Calculations on K2CdO2 in Pbcn with r2SCAN yield an isochoric heat capacity (50 K) of 36.0 J/(mol K), an isochoric heat capacity (100 K) of 71.0 J/(mol K), an isochoric heat capacity (200 K) of 102.0 J/(mol K), an isochoric heat capacity (298 K) of 113.0 J/(mol K), an isochoric heat capacity (600 K) of 121.5 J/(mol K) and an isochoric heat capacity (1000 K) of 123.5 J/(mol K).
Calculations on Ba$_{2}$MnSi$_{2}$O$_{7}$ in P-42$_{1}$m with r²SCAN+U yield an isochoric heat capacity (50 K) of 49 J/(mol K), an isochoric heat capacity (100 K) of 108 J/(mol K), an isochoric heat capacity (200 K) of 176 J/(mol K), an isochoric heat capacity (298 K) of 217 J/(mol K), an isochoric heat capacity (600 K) of 269 J/(mol K) and an isochoric heat capacity (1000 K) of 287 J/(mol K).